DFT results

Compound  Symmetry  Case  Method  Result
ordered Ga₁.₅Al₀.₅Br₃  Cmc2₁  -  r²SCAN+rVV10 shifted to the HSE06 gap  absorption threshold for vertical transitions at α = 1 μm⁻¹ 3.65 eV; theoretical absorption onset relative to the band gap 0.15 eV; absorption threshold for vertical transitions at α = 10 μm⁻¹ 4.07 eV; linear absorption coefficient (direct transitions, 589 nm) 0.00 per μm; photovoltaic efficiency limit of a 0.5 μm film from direct optical transitions 0.7 %
Ba₃Zn₄Ga₄  Immm  -  r2SCAN  average QTAIM atomic volume of Ba 28.2 Å³; average QTAIM atomic volume of Zn 22.4 Å³; average QTAIM atomic volume of Ga 26.5 Å³
MnSnF₆  R-3  (0001) surface, a half-occupied layer of Mn termination above 3 F, from the bulk band edges  HSE06  surface ionization energy 9.13 eV
BeCdPb₂As₄  I-42m  -  r2SCAN  V/N 26.5 Å^3/atom
alpha-HgI2  P42/nmc  electrons  HSE06 + spin-orbit coupling  Seebeck coefficient (1e+18 cm⁻³ doping, 600 K) -390 μV K⁻¹; Seebeck coefficient (1e+19 cm⁻³ doping, 600 K) -202 μV K⁻¹; Seebeck coefficient (1e+20 cm⁻³ doping, 600 K) -70 μV K⁻¹
Ca2YSbO6  R3  -  r2SCAN  average net Bader charge per Ca atom 1.60 e; average net Bader charge per Y atom 2.23 e; average net Bader charge per Sb atom 3.05 e; average net Bader charge per O atom -1.41 e
Tl₂Cu₂Zr₃Se₈  C2/m  -  r²SCAN+rVV10  modulus of rigidity (G) 23 GPa; Young's modulus of elasticity 58 GPa
CuZn₂Al₆  P-62m  -  PBEsol  lowest optical phonon frequency at Γ (imaginary shown as negative) 80.49 1/cm